Computed values

At the SCAN+rVV10 level, As4 Ga3 In2 P1 (space group I-4m2) shows a unit cell volume (20 atoms) of 483.9 Å³.
At the r2SCAN level, Pd3 Sb4 U3 (space group I-43d) shows a conventional cell volume (40 atoms) of 936.0 Å³ and a volume per atom of 23.40 Å³.
At the MS2 level, As1 In4 P3 (space group P-43m) shows a unit cell volume of 210.8 Å³, a number of atoms in the cell of 8 and a volume per atom of 26.35 Å³.
At the r2SCAN level, F5 Sr1 Y1 (space group P4/mmm) shows a unit cell volume (7 atoms) of 90.84 Å³.
At the optB88-vdW level, Al1 W1 (space group P4/mmm) shows a cell volume V of 30.95 Å³ and a number of formula units Z of 1.
According to r2SCAN+rVV10, Li1 Se2 Sn1 Tl1 (space group C2/m) has a unit cell volume of 539.2 Å³ and a number of formula units Z of 4.
At the r2SCAN level, YTiPt6 (space group P4/mmm) shows a volume of the unit cell (Z = 1) of 128.9 Å³ and a volume per atom of 16.11 Å³.
According to r2SCAN+rVV10, Br3 Cl1 Pb1 Sr1 (space group Pmm2) has a unit-cell volume of 190.7 Å³, a number of formula units Z of 1 and a volume per atom of 31.79 Å³.